First-principles data

formula & space group & functional & remark & formation energy [eV atom⁻¹] \\
\hline
CuPdCa & Pnma & r2SCAN meta-GGA & - & -0.42 \\
Ru2O5 & C2/c & r2SCAN meta-GGA & - & -1.03 \\
SbAsSe3 & Pnma & r2SCAN+rVV10 & - & -0.20 \\
BaLi2Sb2 & I4/mmm & r2SCAN+rVV10 & - & -0.95 \\
Bi2YS4Cl & C2/m & r2SCAN+rVV10 & - & -1.20 \\
Al4PdIr & C2/m & DFT (PBEsol) & - & -0.65 \\
Ni4LaSc & F-43m & PET-OMat-S (machine-learned potential) & - & -0.37 \\
Cs2SbF5 & Cmcm & PET-MAD-S 1.6 (machine-learned potential) & - & -2.85 \\
ULiCsSe3 & Cmcm & r2SCAN+rVV10 & - & -1.60 \\
InZnCsCl6 & P312 & DFT-LDA & doubtful: it includes the strain energy of another functional's geometry & -1.49 \\
TiTaSi4 & C2/m & HSE06 hybrid DFT & - & -0.39 \\
AuPO4 & I-4 & WC & doubtful: it includes the strain energy of another functional's geometry & -1.19 \\
UK2F6 & P-62m & r2SCAN+U & - & -3.66 \\
FeTc2B2 & P4/mbm & r2SCAN meta-GGA & - & -0.34 \\
C42H24N16S2 & P-1 & optB86b-vdW & doubtful: it includes the strain energy of another functional's geometry & 0.14 \\
Cr4GaNiS8 & F-43m & r2SCAN meta-GGA & - & -0.98 \\
SrCoPdAl5 & Imm2 & r2SCAN meta-GGA & - & -0.49 \\
VSe4I & C2/c & r2SCAN+D4 & - & -0.43 \\
Zr5Te4 & I4/m & DFT (PBEsol) & - & -0.92 \\
AsSeCl & R3m & RPA@r2SCAN & doubtful: it includes the strain energy of another functional's geometry & -0.37 \\
pyrochlore Ti2La2O7 & Fd-3m & r2SCAN meta-GGA & - & -3.58 \\
CrInNa2O4 & P2/m & r2SCAN+U & - & -2.07 \\
TaV3O4(PO4)4 & P4 & r2SCAN+U & - & -2.51 \\
Na2AgNiO4 & P2/m & r2SCAN+U & - & -1.04 \\